Computed values

DFT (r2SCAN) predicts that Ca2ScPt7P3 in I-4m2 has a formation energy relative to the convex hull of 0.0 meV/atom, a cohesive energy Ec of 5.62 eV per atom, a density of states at the Fermi level of 0.29 per eV per atom, a band value of the electronic specific heat coefficient of 9.0 mJ/(mol K²), a density of 11.87 g/cm³ and a formation energy per atom including spin-orbit coupling of -1.121 eV per atom.
DFT (r2SCAN) gives Ag8SrSe6 in R-3 a formation energy relative to the convex hull of 62 meV/atom, a cohesive energy Ec of 3.03 eV per atom, a density of states at the Fermi level of 0.50 per eV per atom, a band value of the electronic specific heat coefficient of 17.5 mJ/(mol K²) and a density of 7.04 g/cm³.
DFT (r2SCAN) predicts that La2MgAu4Al3 in P-4m2 has a formation energy relative to the convex hull of 16 meV/atom, a cohesive energy Ec of 4.19 eV per atom, a density of states at the Fermi level of 0.65 per eV per atom, a band value of the electronic specific heat coefficient of 15.3 mJ/(mol K²), a density of 9.11 g/cm³ and a formation energy per atom including spin-orbit coupling of -0.815 eV per atom.
r²SCAN+rVV10 gives La2SrBa3Te6 in C2/m a formation energy relative to the convex hull of 28 meV/atom, a cohesive energy Ec of 4.66 eV per atom, a density of states at the Fermi level of 0.40 per eV per atom, a band value of the electronic specific heat coefficient of 11.2 mJ/(mol K²), a density of 5.58 g/cm³ and a formation energy per atom including spin-orbit coupling of -1.976 eV per atom.
DFT (r2SCAN) gives SnInIrSr in R3m a formation energy relative to the convex hull of 85 meV/atom, a cohesive energy Ec of 4.13 eV per atom, a density of states at the Fermi level of 0.46 per eV per atom, a band value of the electronic specific heat coefficient of 4.36 mJ/(mol K²), a density of 8.16 g/cm³ and a formation energy per atom including spin-orbit coupling of -0.480 eV per atom.
DFT (r2SCAN) predicts that Ga2Rh5HfY2 in P4/mbm has a formation energy relative to the convex hull of 11 meV/atom, a cohesive energy Ec of 5.67 eV per atom, a density of states at the Fermi level of 0.34 per eV per atom, a band value of the electronic specific heat coefficient of 8.0 mJ/(mol K²), a density of 9.78 g/cm³ and a formation energy per atom including spin-orbit coupling of -0.923 eV per atom.
DFT (r2SCAN) gives AgRh5S8 in F-43m a formation energy relative to the convex hull of 67 meV/atom, a cohesive energy Ec of 4.35 eV per atom, a density of states at the Fermi level of 0.40 per eV per atom, a band value of the electronic specific heat coefficient of 13.2 mJ/(mol K²) and a density of 5.88 g/cm³.
DFT (r2SCAN) predicts that Sr2Au5Ga2 in P4/mmm has a formation energy relative to the convex hull of 83 meV/atom, a cohesive energy Ec of 3.50 eV per atom, a density of states at the Fermi level of 0.32 per eV per atom, a band value of the electronic specific heat coefficient of 6.84 mJ/(mol K²), a density of 11.02 g/cm³ and a formation energy per atom including spin-orbit coupling of -0.568 eV per atom.
DFT (r2SCAN) predicts that PtZrY in Pnma has a formation energy relative to the convex hull of 0.0 meV/atom, a cohesive energy Ec of 6.13 eV per atom, a density of states at the Fermi level of 0.78 per eV per atom, a band value of the electronic specific heat coefficient of 5.55 mJ/(mol K²), a density of 9.07 g/cm³ and a formation energy per atom including spin-orbit coupling of -0.978 eV per atom.
r²SCAN+rVV10 predicts that AgPt5Ba12 in C2/m has a formation energy relative to the convex hull of 14 meV/atom, a cohesive energy Ec of 3.94 eV per atom, a density of states at the Fermi level of 0.55 per eV per atom, a band value of the electronic specific heat coefficient of 23.2 mJ/(mol K²), a density of 5.55 g/cm³ and a formation energy per atom including spin-orbit coupling of -0.536 eV per atom.
DFT (r2SCAN) predicts that HfVPd6 in P63/mmc has a formation energy relative to the convex hull of 1 meV/atom, a cohesive energy Ec of 5.03 eV per atom, a density of states at the Fermi level of 0.35 per eV per atom, a band value of the electronic specific heat coefficient of 6.64 mJ/(mol K²), a density of 11.86 g/cm³ and a formation energy per atom including spin-orbit coupling of -0.577 eV per atom.
DFT (r2SCAN) gives Ga2Sr3GeSi in Imm2 a formation energy relative to the convex hull of 0.0 meV/atom, a cohesive energy Ec of 3.44 eV per atom, a density of states at the Fermi level of 0.27 per eV per atom, a band value of the electronic specific heat coefficient of 4.41 mJ/(mol K²) and a density of 4.39 g/cm³.
DFT (r2SCAN) gives Bi4Ag3S8 in C2/m a formation energy relative to the convex hull of 80 meV/atom, a cohesive energy Ec of 3.01 eV per atom, a density of states at the Fermi level of 0.30 per eV per atom, a band value of the electronic specific heat coefficient of 10.5 mJ/(mol K²), a density of 6.72 g/cm³ and a formation energy per atom including spin-orbit coupling of -0.169 eV per atom.
DFT (r2SCAN) predicts that AlZnMg14 in P-6m2 has a formation energy relative to the convex hull of 29 meV/atom, a cohesive energy Ec of 1.80 eV per atom, a density of states at the Fermi level of 0.36 per eV per atom, a band value of the electronic specific heat coefficient of 13.8 mJ/(mol K²) and a density of 2.10 g/cm³.
DFT (r2SCAN) predicts that Ru2MgSi in Fm-3m has a formation energy relative to the convex hull of 70 meV/atom, a cohesive energy Ec of 5.10 eV per atom, a density of states at the Fermi level of 0.80 per eV per atom, a band value of the electronic specific heat coefficient of 7.60 mJ/(mol K²) and a density of 8.03 g/cm³.
r²SCAN+rVV10 gives Y6Te3Se2S in C2/m a formation energy relative to the convex hull of 35 meV/atom, a cohesive energy Ec of 5.36 eV per atom, a density of states at the Fermi level of 0.30 per eV per atom, a band value of the electronic specific heat coefficient of 8.5 mJ/(mol K²), a density of 5.93 g/cm³ and a formation energy per atom including spin-orbit coupling of -1.853 eV per atom.
DFT (r2SCAN) gives Ni3FeB2 in Fmm2 a formation energy relative to the convex hull of 49 meV/atom, a cohesive energy Ec of 5.40 eV per atom, a density of states at the Fermi level of 0.60 per eV per atom, a band value of the electronic specific heat coefficient of 8.46 mJ/(mol K²) and a density of 8.04 g/cm³.
DFT (r2SCAN) gives Mo6V2Ti in C2/m a formation energy relative to the convex hull of 26 meV/atom, a cohesive energy Ec of 5.42 eV per atom, a density of states at the Fermi level of 0.63 per eV per atom, a band value of the electronic specific heat coefficient of 13.32 mJ/(mol K²) and a density of 8.88 g/cm³.
DFT (r2SCAN) predicts that Fe4Si in I4/m has a formation energy relative to the convex hull of 61 meV/atom, a cohesive energy Ec of 4.79 eV per atom, a density of states at the Fermi level of 0.47 per eV per atom, a band value of the electronic specific heat coefficient of 5.50 mJ/(mol K²) and a density of 7.19 g/cm³.
DFT (r2SCAN) gives Rh7La4As6 in Im-3m a formation energy relative to the convex hull of 93 meV/atom, a cohesive energy Ec of 5.21 eV per atom, a density of states at the Fermi level of 0.56 per eV per atom, a band value of the electronic specific heat coefficient of 22.4 mJ/(mol K²) and a density of 8.94 g/cm³.
DFT (r2SCAN) gives Zn2PtPd in P4/mmm a formation energy relative to the convex hull of 7 meV/atom, a cohesive energy Ec of 3.80 eV per atom, a density of states at the Fermi level of 0.21 per eV per atom, a band value of the electronic specific heat coefficient of 1.96 mJ/(mol K²), a density of 12.79 g/cm³ and a formation energy per atom including spin-orbit coupling of -0.600 eV per atom.
DFT (r2SCAN) gives Ni5MnS in P4/mmm a formation energy relative to the convex hull of 100 meV/atom, a cohesive energy Ec of 4.43 eV per atom, a density of states at the Fermi level of 0.40 per eV per atom, a band value of the electronic specific heat coefficient of 6.65 mJ/(mol K²) and a density of 7.85 g/cm³.
DFT (r2SCAN) predicts that Ga8InRu3Y3 in Pm-3m has a formation energy relative to the convex hull of 0.0 meV/atom, a cohesive energy Ec of 4.39 eV per atom, a density of states at the Fermi level of 0.34 per eV per atom, a band value of the electronic specific heat coefficient of 12.0 mJ/(mol K²) and a density of 7.80 g/cm³.
DFT (r2SCAN) gives Al6ScLa in P-6m2 a formation energy relative to the convex hull of 99 meV/atom, a cohesive energy Ec of 4.07 eV per atom, a density of states at the Fermi level of 0.38 per eV per atom, a band value of the electronic specific heat coefficient of 7.28 mJ/(mol K²) and a density of 3.61 g/cm³.